Calculated properties

tetragonal BiYPb2O6 (space group P4/mmm, no. 123)
functional: PBE
cell volume V (10 atoms): 160.1 Å³

rhombohedral Cs2BrClF12 (space group R-3, no. 148)
functional: SevenNet-0 (machine-learned potential)
cell volume V (hexagonal axes): 875.8 Å³
number of formula units Z: 3

tetragonal TiMgBaSe4 (space group P4/nbm, no. 125)
functional: PET-OMAD-S+D3(BJ) (machine-learned potential)
cell volume V: 398.5 Å³
number of formula units Z: 2

hexagonal GaPtHf (space group P-6m2, no. 187)
functional: PET-OMat-S (machine-learned potential)
cell volume V: 52.26 Å³
number of atoms in the cell: 3

trigonal SnHf2O6 (space group P-3m1, no. 164)
functional: MACE-MPA-0+D3(BJ) (machine-learned potential)
cell volume V (9 atoms): 97.37 Å³

monoclinic Sn3In2S7 (space group P21/m, no. 11)
functional: r²SCANh
cell volume V: 554.2 Å³
number of formula units Z: 2

Ag2Te2Se5 (space group Ima2)
functional: r²SCAN+rVV10
cell volume V (36 atoms): 999.0 Å³

tetragonal CrBa2F6 (space group I4/mmm, no. 139)
functional: r2SCAN
cell volume V: 278.5 Å³
number of formula units Z: 2

orthorhombic NiSr2Ge3 (space group Fmmm, no. 69)
functional: r2SCAN
cell volume V (Z = 8): 1131 Å³

rutile titanium dioxide (space group P42/mnm, no. 136)
functional: PBEsol
cell volume V (Z = 2): 62.16 Å³

tetragonal Al2RhRu2Ta (space group P4mm, no. 99)
functional: PET-OMat-S (machine-learned potential)
cell volume V (6 atoms): 87.18 Å³

orthorhombic Ni3Co5 (space group Cmmm, no. 65)
functional: EAM (force field)
cell volume V (Z = 2): 177.0 Å³